Task: estimate the WC result for rhombohedral perovskite LaCuO3.
Answer: cell volume (hexagonal axes) 341.6 Å³ and number of atoms in the cell 30